Computed values

[RPBE against the same mixture] LaAg2In (space group Fm-3m), compare: mixture: RPBE energy relative to the mixture of competing phases = -6 meV per atom